intermetallic CoPt7 (space group Fm-3m) was studied in r2SCAN+rVV10, where its conventional cell volume (32 atoms) equals 473.6 Å³. HgGaAlGeAs4 (space group Pc) was studied in r²SCAN, where its cell volume equals 383.7 Å³ and its number of atoms in the cell equals 16. Within PBEsol, CsCl-type AlNi is found to have a volume of the unit cell of 23.57 Å³, a number of atoms in the cell of 2 and a volume per atom of 11.78 Å³. intermetallic AlLaSn (space group P4/nmm) was studied in r²SCAN, where its cell volume V equals 161.0 Å³, its number of atoms in the cell equals 6 and its volume per atom equals 26.83 Å³. Within MACE-MPA-0+D3(BJ) (machine-learned potential), BiSb3SeTe5 (space group Cm) is found to have a conventional cell volume (20 atoms) of 625.0 Å³ and a volume per atom of 31.25 Å³. Within r²SCAN, ordered Si2.25Ge0.75N4 (space group P1) is found to have a cell volume of 305.4 Å³ and a number of atoms in the cell of 28. the tantalum niobium phosphide TaNbP2 (space group Pmm2) was studied in PBEsol, where its volume of the unit cell equals 62.14 Å³ and its number of formula units Z equals 1. SbInO3 (space group R3c) was studied in PBEsol, where its unit cell volume (hexagonal axes) equals 450.8 Å³ and its number of formula units Z equals 6. BaAgSF (space group P4/nmm) was studied in PET-OMat-S (machine-learned potential), where its cell volume V (Z = 2) equals 173.7 Å³ and its volume per atom equals 21.71 Å³. PtSiC (space group F-43m) was studied in PET-OMat-S (machine-learned potential), where its volume of the conventional unit cell (12 atoms) equals 164.8 Å³. Within r2SCAN+rVV10, the bismuth selenide Bi5Se8 (space group F-43m) is found to have a unit cell volume (Z = 4) of 1715 Å³. intermetallic Ba3Sr6Zn (space group P-3m1) was studied in r²SCAN, where its cell volume V equals 564.4 Å³, its number of atoms in the cell equals 10 and its volume per atom equals 56.44 Å³. Within MS1, A15 Mo3Pt is found to have a cell volume (8 atoms) of 122.7 Å³. Within r2SCAN+rVV10, ScBi2Se4 (space group R-3m) is found to have a volume of the unit cell (hexagonal axes) of 554.1 Å³, a number of atoms in the cell of 21 and a volume per atom of 26.39 Å³. wolframite-type InVO4 was studied in r2SCAN+rVV10, where its volume of the conventional unit cell (12 atoms) equals 130.6 Å³. KCrF3 (space group Pnma) was studied in HSE06, where its cell volume (20 atoms) equals 299.6 Å³ and its volume per atom equals 14.98 Å³. Within PBEsol, intermetallic SrAgZnAl2 (space group Imm2) is found to have a volume of the conventional unit cell of 209.4 Å³ and a number of formula units Z of 2. intermetallic Ni2CuPb (space group Fm-3m) was studied in PBEsol, where its cell volume V (16 atoms) equals 216.8 Å³. Within HSE06, wurtzite-stannite Cu2CdGeS4 (space group Pmn2_1) is found to have a cell volume (Z = 2) of 321.4 Å³. Within PBE0, YTlSnI6 (space group P312) is found to have a cell volume V of 421.9 Å³ and a number of atoms in the cell of 9. the lutetium iridium fluoride LuIrF6 (space group R-3) was studied in r2SCAN+rVV10, where its volume of the conventional unit cell (hexagonal axes, 24 atoms) equals 328.1 Å³. intermetallic Nb2Pd3Be12Ga2 (space group R-3m) was studied in r²SCAN, where its volume of the unit cell (hexagonal axes, 57 atoms) equals 639.0 Å³. YSc3In4 (space group I4/mmm) was studied in r²SCAN, where its cell volume equals 373.5 Å³, its number of atoms in the cell equals 16 and its volume per atom equals 23.34 Å³. CdSiO3 (space group R32) was studied in PBE, where its unit cell volume (hexagonal axes, Z = 6) equals 317.1 Å³ and its volume per atom equals 10.57 Å³.